DFT results

VCoPd3Ni3 [P-4m2] was studied in DFT-PBEsol, where its cell volume (Z = 1) equals 98.95 Å³.
AlCu [P-6m2] was studied in EAM (force field), where its unit cell volume (2 atoms) equals 25.70 Å³.
Within DFT-PBEsol, double perovskite Ba₂ZnWO₆ is found to have a cell volume V (40 atoms) of 529.5 Å³.
Ba₂Zn₃ [R-3m] was studied in DFT-PBEsol, where its conventional cell volume (hexagonal axes) equals 471.4 Å³, its number of formula units Z equals 3 and its volume per atom equals 31.43 Å³.
Within r2SCAN+rVV10, Zn₃TeSe₂ [Cc] is found to have a cell volume V (24 atoms) of 581.5 Å³.
MnP-type RuP was studied in DFT-r2SCAN, where its unit cell volume equals 107.8 Å³ and its number of atoms in the cell equals 8.
TiNbSi₂ [Immm] was studied in PET-OMat-S (machine-learned potential), where its volume of the conventional unit cell equals 123.0 Å³, its number of atoms in the cell equals 8 and its volume per atom equals 15.37 Å³.
A15 Nb3Sn [Pm-3n] was studied in LAK, where its cell volume (Z = 2) equals 156.2 Å³.
Sc4C2SbAs [P-6m2] was studied in PET-OMat-S (machine-learned potential), where its conventional cell volume (Z = 1) equals 138.5 Å³.
CoPtNi [Imm2] was studied in DFT-PBEsol, where its volume of the unit cell equals 72.67 Å³, its number of formula units Z equals 2 and its volume per atom equals 12.11 Å³.
Co₃PtSi₈ [Pmmm] was studied in DFT-PBEsol, where its volume of the unit cell (12 atoms) equals 159.1 Å³.
Y₂C [P-3m1] was studied in DFT-r2SCAN, where its unit cell volume (3 atoms) equals 70.01 Å³.
Cd2Sn4S3Se3 [P2/m] was studied in DFT-PBE, where its volume of the conventional unit cell (12 atoms) equals 307.2 Å³ and its volume per atom equals 25.60 Å³.
AlGeO₃ [P-31m] was studied in DFT-PBEsol, where its unit cell volume equals 117.3 Å³ and its number of atoms in the cell equals 10.
Within DFT-r2SCAN, Ti₅SiB₂ [I4/mcm] is found to have a cell volume V (Z = 4) of 429.8 Å³.
Within MACE-MPA-0 (machine-learned potential), GaB2As3 [P3m1] is found to have a unit cell volume (Z = 2) of 199.6 Å³.
Within PET-OMat-S+D3(BJ) (machine-learned potential), Bi2InSbS6 [Cm] is found to have a volume of the conventional unit cell of 473.1 Å³ and a number of atoms in the cell of 20.
Ba2CdO3 [P-3m1] was studied in PET-MAD-S 1.6 (machine-learned potential), where its unit cell volume equals 108.1 Å³ and its number of formula units Z equals 1.
ZnSnSbP [I2₁2₁2₁] was studied in DFT-r2SCAN, where its conventional cell volume (16 atoms) equals 429.0 Å³.
Na₂FeBr₄ [Cmmm] was studied in optB88-vdW, where its unit cell volume equals 378.0 Å³, its number of atoms in the cell equals 14 and its volume per atom equals 27.00 Å³.
MgNiMn₃O₈ [R-3m] was studied in r2SCAN+U, where its unit cell volume (hexagonal axes) equals 419.2 Å³ and its number of atoms in the cell equals 39.
Within PBE+D3, Li3AgCl3Br [I4mm] is found to have a cell volume V (Z = 2) of 308.4 Å³ and a volume per atom of 19.27 Å³.
Within DFT-HSE06, CaSnO₃ [R3c] is found to have a volume of the conventional unit cell (hexagonal axes) of 378.2 Å³, a number of formula units Z of 6 and a volume per atom of 12.61 Å³.
Y₅Zn₂Bi [I4/mcm] was studied in r2SCAN+rVV10, where its conventional cell volume equals 847.7 Å³ and its number of formula units Z equals 4.